DFT results

- CuFeSe<sub>2</sub> (P-42m, tetragonal): B3LYP (remark: in its own antiferromagnetic order) magnetic moment per formula unit 0.00 μB
- BiGaCrO<sub>5</sub> (C2/c, monoclinic): r²SCAN+U magnetic moment per formula unit 2.0 μB
- ScWO<sub>4</sub> (Cmmm, orthorhombic): r²SCAN+U magnetic moment per formula unit 0.00 μB
- Ta<sub>4</sub>WCr (P4/mmm, tetragonal): r2SCAN magnetic moment per formula unit 0.00 μB
- KBaAg<sub>5</sub>Al<sub>5</sub> (Amm2, orthorhombic): r2SCAN magnetic moment per formula unit 0.00 μB
- Cs<sub>2</sub>Pb<sub>3</sub>Po(CO<sub>3</sub>)<sub>2</sub>F<sub>2</sub> (R3m, rhombohedral): PBE0 magnetic moment per formula unit 0.00 μB
- Co3Pb (Cmcm): LDA (remark: another spin order may be lower) magnetic moment per formula unit 3.82 μB
- Hf<sub>2</sub>Ni<sub>3</sub>Rh<sub>3</sub> (Pmmm, orthorhombic): r2SCAN magnetic moment per formula unit 1.87 μB